Simulation summary

DFT-r2SCAN predicts that cubic NiBeP (F-43m) has a phonon-limited resistivity at 300 K along the most conductive direction (r2SCAN) of 18.92 μΩ-cm, a ratio of the largest to the smallest principal resistivity calculated with r2SCAN of 1.00, an electrical resistivity due to phonon scattering at 77 K, calculated with Ziman's formula and the r2SCAN functional of 2.83 μΩ-cm, a temperature coefficient of the phonon-limited resistivity at 300 K of 0.383 % per K, a Drude relaxation time at 300 K (r2SCAN) of 4.9 fs and an unscreened plasma frequency ω_p from the r²SCAN functional of 7.26 eV.